AgNTe2 (Cmmm), (110) surface, ending in half a plane of Te over Ag, pattern: 1 of 2 that end so
functional: r2SCAN+rVV10
vacuum work function: 4.42 eV